With WC, we obtain for BiRuO3 in R3c a cell volume V (hexagonal axes) of 358.0 Å³ and a number of atoms in the cell of 30.
With SevenNet-0 (machine-learned potential), we obtain for VCo2Ge in Fm-3m a unit cell volume of 193.0 Å³ and a number of atoms in the cell of 16.
With rigid-ion Morse (force field), we obtain for rocksalt ZnO in Fm-3m a volume of the unit cell (8 atoms) of 72.43 Å³.
Calculations on TaK2FrO4 in I-42m with LDA yield a unit-cell volume of 326.8 Å³ and a number of formula units Z of 2.